Simulation summary

| Crystal | Space group | Functional | Result |
|---|---|---|---|
| C14 Mn2Ti | - | MACE-MPA-0 (machine-learned potential) | volume of the unit cell (Z = 4) 152.1 Å³ |
| SrHf3S6 | C2/m | DFT-PBEsol | volume of the unit cell 465.4 Å³; number of formula units Z 2 |
| AlBe2Cl8Ge4LiS8 | C2 | DFT-r2SCAN | volume of the unit cell (96 atoms) 2417 Å³ |
| NbMoSe2Te2 | Cm | rev-vdW-DF2 | volume of the unit cell 280.6 Å³; number of formula units Z 2 |
| Fe4MnNi3Pt2 | P4mm | PET-OMat-S (machine-learned potential) | volume of the unit cell 123.7 Å³; number of formula units Z 1; volume per atom 12.37 Å³ |
| Zr3Ti5Si8 | Pm | DFT-r2SCAN | volume of the unit cell (16 atoms) 254.3 Å³ |
| BaGe2Mg2 | Fmmm | DFT (LDA) | volume of the unit cell 473.1 Å³; number of atoms in the cell 20; volume per atom 23.65 Å³ |
| As2S9Ti8 | C2/m | DFT-r2SCAN | volume of the unit cell 732.3 Å³; number of atoms in the cell 38; volume per atom 19.27 Å³ |